Computed values

| Crystal | Space group | Functional | Result |
|---|---|---|---|
| Na2UO4 | Pbam | r2SCAN | conventional cell volume 193.4 Å³; number of formula units Z 2 |
| gamma-GaSe | R3m | r2SCAN+D4 | conventional cell volume (hexagonal axes, 12 atoms) 295.7 Å³; volume per atom 24.64 Å³ |
| GeC | P63/mmc | WC | conventional cell volume (Z = 2) 42.18 Å³; volume per atom 10.54 Å³ |
| Y3Zr3NiSb2 | P-62m | PBEsol | conventional cell volume 210.6 Å³; number of atoms in the cell 9 |